DFT results

Q: What does PBEsol give for ScAcSeO6 in P312, #149?
A: The volume of the unit cell is 123.0 Å³ and the number of formula units Z is 1.

Task: estimate the PBEsol result for Zn2CaTeO6 in R3, #146.
Answer: volume of the unit cell (hexagonal axes, Z = 3) 354.6 Å³

Task: estimate the r²SCAN+SOC result for AuHf4C2P in P-6m2, #187.
Answer: volume of the unit cell 125.8 Å³ and number of formula units Z 1

Q: What does r²SCAN give for AlGaHgLi2S5 in C2, #5?
A: The volume of the unit cell (Z = 4) is 840.8 Å³ and the volume per atom is 21.02 Å³.